Calculated properties

[PBEsol+SOC] B₄CoCu₃Pr₂ (space group C222, orthorhombic) (remark: doubtful: the cell and its end members may not have kept one structure): formation energy referenced to the I4/mmm phases of PrCo₂B₂ and PrCu₂B₂ = 133.2 meV atom⁻¹
[r2SCAN+rVV10] C₁₀H₁₀O₇ (space group P1̄, triclinic): energy above hull (E_hull) = 152 meV atom⁻¹, crystal binding energy relative to isolated atoms = 5.05 eV atom⁻¹, mass density = 1.63 g/cm^3
[r2SCAN meta-GGA] CeNi (space group Cmcm, orthorhombic): Ce 5d PDOS at EF (states/eV/Ce atom) = 0.78, Ce 4f PDOS at EF (states/eV/Ce atom) = 2.50, Ni 3d PDOS at EF (states/eV/Ni atom) = 0.28
[rev-vdW-DF2] HfPtS₆Sn (space group P3m1, trigonal), in the unit cell of HfSnPtSe₆: conduction-band effective mass = 0.61 m0
[r2SCAN meta-GGA] La₂Sn₃ (space group P4/mbm, tetragonal): Im ε_inter at ħω = 3 eV = 14, Im ε_inter at ħω = 5 eV = 7.1
[r2SCAN + spin-orbit coupling] Sn2(PO4)Cl (space group Ama2), electrons: S (600 K, doping 1e+18 cm⁻³) = -620 μV K⁻¹, S (600 K, doping 1e+19 cm⁻³) = -422 μV K⁻¹, S (600 K, doping 1e+20 cm⁻³) = -233 μV K⁻¹, S (600 K, doping 1e+21 cm⁻³) = -84 μV K⁻¹
[r2SCAN meta-GGA] In₅Ir₂Sc₄ (space group P2/m, monoclinic): elastic constant C46 = 4.8 GPa
[r2SCAN with HSE06 band edges] CaAu2O4 (space group I41/a), Co on Ca's site, in equilibrium with the phases into which the crystal would decompose: defect formation energy of the +1 charge state for EF at the valence band edge = 1.79 eV, defect formation energy of the 0 charge state for EF at the valence band edge = 2.86 eV
[r2SCAN meta-GGA] Ga₃Ge₂Mg₃Ni (space group P6̄2m, hexagonal): Vzz(Mg) = -0.54 ×10²¹ V/m², Mg quadrupolar asymmetry parameter ηQ = 0.27, abs(CQ) for Mg = 2.62 MHz, position of the highest-frequency peak in the magnesium NQR spectrum = 0.775 MHz, Vzz(Ni) = 3.72 ×10²¹ V/m², Ni quadrupolar asymmetry parameter ηQ = 0.00
[r2SCAN meta-GGA] InIr₂La₂ (space group Immm, orthorhombic): unscreened free-electron (Drude) plasma energy = 3.34 eV, minimum Drude plasma frequency over polarization directions = 2.65 eV, ħω of the lowest plasmon = 11.98 eV, solar-weighted absorptance of an optically thick sample = 45 %, visible transmittance T_vis at a film thickness of 10 nm = 29 %, width of the photon-energy range with hyperbolic dispersion = 0.00 eV
[r2SCAN meta-GGA] MgPd₃Sn (space group C2/c, monoclinic): Im ε_inter at ħω = 0.5 eV = 65, Im ε_inter at ħω = 0.75 eV = 29, Im ε_inter at ħω = 1 eV = 20, Im ε_inter at ħω = 1.25 eV = 13, Im ε_inter at ħω = 1.5 eV = 11, Im ε_inter at ħω = 2 eV = 8.2
[r2SCAN shifted to the HSE06 gap] Li2UMo2O10 (space group P-1): static index of refraction (electronic only) = 1.88, high-frequency dielectric constant = 3.53, real refractive index (589 nm) = 1.92, static electronic birefringence = 0.063, optical anisotropy Δn (589 nm) = 0.066, reciprocal dispersive power = 31
[HSE06 hybrid DFT] NiO₃Y(100) (space group Pnma, orthorhombic), 5.5 Å thick film: calculated Eg = 1.71 eV
[DFT (PBEsol)] Hg₂S₃Sn₂Te (space group P4mm, tetragonal): mean density of states in a window of roughly ±0.2 eV centred on EF = 0.342 states/eV per atom
[DFT (PBEsol)] Bi₂O₇Te₂ (space group C2/m, monoclinic), ε_[100] = +1%, uniaxial: lowest zone-center optical phonon frequency (negative if imaginary) = -70.72 cm^-1, average high-frequency dielectric constant = 5.492, polarization-averaged long-wavelength refractive index = 2.343
[rev-vdW-DF2] TbB4 (space group P4/mbm): a-axis lattice constant = 7.095 Å, lattice parameter c = 4.017 Å [lab value: a = 7.119, c = 4.029 Å (tetragonal)]